Calculations on Cd2HgSSe2 (space group P1) with r2SCAN+rVV10 (remark: doubtful: it includes the strain energy of another functional's geometry) yield a formation energy referenced to the Cc phases of Cd3SSe2 and Hg3SSe2 of 1.361 meV atom⁻¹.